MnPt (P4/mmm)
functional: HSE06
cell volume: 30.50 Å³
number of formula units Z: 1
volume per atom: 15.25 Å³